Calculated properties

crystal  space group  functional  result
Ta3Ni3B2P  P-62m  r²SCAN  conventional cell volume (Z = 1) 104.0 Å³
Ca2HfS4  Pbam  PET-OMAD-S (machine-learned potential)  conventional cell volume 306.0 Å³; number of atoms in the cell 14
PtRhCuAl3  Pmm2  r²SCAN  conventional cell volume 97.05 Å³; number of atoms in the cell 6
Y4GaGe3  Pmm2  r²SCAN  conventional cell volume 183.8 Å³; number of atoms in the cell 8; volume per atom 22.98 Å³
Li2Cd2NP  R3m  PET-OMat-S (machine-learned potential)  conventional cell volume (hexagonal axes, 18 atoms) 289.1 Å³
Ta2WSn  P42/mmc  r²SCAN  conventional cell volume 142.3 Å³; number of formula units Z 2
La2YMg3  P4/mmm  r²SCAN  conventional cell volume (Z = 1) 180.7 Å³
TiSn(BO3)2  R-3  r²SCAN  conventional cell volume (hexagonal axes, Z = 3) 333.9 Å³
HoCsSe2  R-3m  r²SCAN  conventional cell volume (hexagonal axes, Z = 3) 390.3 Å³
A-La2O3  -  r²SCAN  conventional cell volume 81.79 Å³; number of atoms in the cell 5; volume per atom 16.36 Å³
LiMg3Rh2  P-3m1  r²SCAN  conventional cell volume 185.6 Å³; number of formula units Z 2
rhombohedral KNbO3  R3m  r²SCAN  conventional cell volume (hexagonal axes) 195.2 Å³; number of atoms in the cell 15
rock-salt RbH  Fm-3m  PBEsol  conventional cell volume (Z = 4) 208.2 Å³
Fe2Co  I4/mmm  r²SCAN  conventional cell volume 69.12 Å³; number of formula units Z 2; volume per atom 11.52 Å³
In4NAs3  Pmm2  HSE06  conventional cell volume 196.5 Å³; number of formula units Z 1; volume per atom 24.57 Å³
rutile WO2  P42/mnm  PBE  conventional cell volume (Z = 2) 67.43 Å³
In3GaN4  Pm  LDA  conventional cell volume 113.5 Å³; number of atoms in the cell 8
InSiTe3  P-31m  vdW-DF-cx  conventional cell volume (10 atoms) 303.9 Å³
BaBe4As3  P4/mmm  PBEsol  conventional cell volume 134.2 Å³; number of formula units Z 1; volume per atom 16.78 Å³
Hg2MoO4·H2O  P21  r²SCAN  conventional cell volume 312.2 Å³; number of atoms in the cell 20
hexagonal CrSi2  -  PET-OMATPES (a learned potential that was trained on r²SCAN), at its own relaxed structure and not DFT's  conventional cell volume 104.3 Å³; number of atoms in the cell 9
CuSnO2  I4mm  PBEsol  conventional cell volume 122.9 Å³; number of atoms in the cell 8
Y3Al5N8  Cm  PET-OMat-S (machine-learned potential)  conventional cell volume (Z = 2) 424.1 Å³
BaMg6Zn4  P-6m2  r²SCAN  conventional cell volume (11 atoms) 240.1 Å³
Zn6Te5S  P31m  PBEsol  conventional cell volume (Z = 1) 316.0 Å³; volume per atom 26.33 Å³
MgZrNi  P-62m  r²SCAN+rVV10  conventional cell volume (Z = 3) 153.8 Å³; volume per atom 17.09 Å³
MgSiF6  P-31c  r²SCAN  conventional cell volume (16 atoms) 169.9 Å³; volume per atom 10.62 Å³
Se  P3121  PBE+D3(BJ)  conventional cell volume 73.21 Å³; number of atoms in the cell 3
Hg2BF4  Cm  r²SCAN+rVV10  conventional cell volume (Z = 2) 255.2 Å³
Zn2InNbN4  Pc  r²SCAN  conventional cell volume 212.0 Å³; number of formula units Z 2
cubic SrTiO3  Pm-3m  optB88-vdW  conventional cell volume 60.59 Å³; number of formula units Z 1
Ni3CuAl4  Cmmm  EAM (force field)  conventional cell volume 215.1 Å³; number of atoms in the cell 16; volume per atom 13.45 Å³